Calculated properties

Compound; Symmetry; Method; Plasma energy ħω_p [eV]; rms band velocity at the Fermi level [×10⁵ m/s]; ρλ [×10⁻¹⁶ Ω m²]; Smallest intraband plasma frequency [eV]; Plasma frequency along the direction where it is highest [eV]; Best-axis ρλ [×10⁻¹⁶ Ω m²]
SrAlSi2; P-3m1; r2SCAN; 2.31; 5.50; 54.5; 1.69; 2.56; 44.9
tetragonal ZrZnAl₂; P4/mmm, No. 123; r2SCAN; 5.62; 9.35; 15.2; 5.50; 5.85; 14.2
orthorhombic CoPt₂S₄; Imma, No. 74; r2SCAN; 2.88; 3.45; 21.7; 2.67; 3.06; 19.7
orthorhombic LaMg₄Cu₂; Cmmm, No. 65; r2SCAN; 5.25; 6.24; 11.8; 4.44; 5.68; 10.4